{"compound": "ordered Ga₀.₅Al₀.₅P", "space_group": "No. 160", "method": "DFT-LDA", "volume of the unit cell (hexagonal axes) [Å³]": 241.1, "number of atoms in the cell": 12}
{"compound": "FeNiO₂F", "space_group": "No. 2", "method": "r2SCAN+rVV10", "unit-cell volume (10 atoms) [Å³]": 102.5}
{"compound": "MgHgZn2S4", "space_group": "P3m1", "method": "DFT (PBE)", "conventional cell volume [Å³]": 180.0, "number of atoms in the cell": 8, "volume per atom [Å³]": 22.50}
{"compound": "Ni₅Ti", "space_group": "No. 194", "method": "r2SCAN meta-GGA", "unit cell volume (24 atoms) [Å³]": 274.7}
{"compound": "Cr₅KSe₈", "space_group": "No. 10", "method": "r2SCAN meta-GGA", "unit cell volume (Z = 1) [Å³]": 317.1}
{"compound": "AlB₅N₆", "space_group": "No. 38", "method": "GFN1-xTB (tight binding)", "remark": "doubtful: it relaxed to a cell whose proportions differ from the given one's by over 8%", "unit-cell volume (24 atoms) [Å³]": 262.2}
{"compound": "Hf₂MgC", "space_group": "No. 194", "method": "DFT (PBEsol)", "conventional cell volume [Å³]": 142.9, "number of formula units Z": 2}
{"compound": "WSiO₄", "space_group": "No. 113", "method": "TPSS", "unit cell volume (Z = 2) [Å³]": 113.0, "volume per atom [Å³]": 9.420}